r2SCAN predicts that Rb<sub>2</sub>CoMn<sub>2</sub>S<sub>4</sub> in C222 has a density of 3.65 g/cm³, an energy above competing phases of 24 meV/atom and a cohesive energy of 3.85 eV/atom.
VASP (PBEsol) predicts that SnSe containing 10^19.68 Tl atoms/cm³, grown at 600 °C and anion richness 1 (0 = anion-poor, 1 = anion-rich) has a log10 of the holes per cm³ of 20.34, an acceptor level of 0.00121 eV, a log10 of the compensating charge per cm³ of 14.75 and a supersaturation of -0.513 eV.
r2SCAN+rVV10 predicts that Pb<sub>2</sub>CuF<sub>6</sub> in P2<sub>1</sub>/c has a net magnetic moment of 0.1 μB per atom.
r2SCAN+rVV10 with independent particles and HSE06's gap, at 589 nm predicts that Ba2GaSbS5 in Pnma has a birefringence at 589 nm, if that lies below the direct gap of 0.122 and a refractive index at 589 nm, if that lies below the direct gap of 2.57.
r2SCAN+rVV10 gives ZrOF<sub>2</sub>·3H<sub>2</sub>O in Cmcm a calculated least direct gap of 5.12 eV.
PBEsol gives KSrCO<sub>3</sub>F in P-6m2 (+1.5% strain along the [0001] axis, no transverse cell relaxation) a static dielectric constant of 12.
r2SCAN+rVV10 gives KNaAl2Se4 in P4/mcc a lowest optical vibration of 60 cm⁻¹, a highest vibration at Γ, with the longitudinal shift of 436 cm⁻¹ and a frequency of Na in step with its own copies of 110 cm⁻¹.
r2SCAN predicts that MoIr3 in P-6m2 has a density of states within about 0.2 eV of the Fermi level of 0.805 states/eV per atom, a mean Fermi velocity of 4.898 10⁵ m/s, a Drude plasma energy (mean over directions) of 6.756 eV, a Drude plasma energy (in the basal plane) of 7.476 eV, a Drude plasma energy (along c) of 5.017 eV and a resistivity times mean free path, ρλ (mean over directions) of 6.712 10⁻¹⁶ Ω m².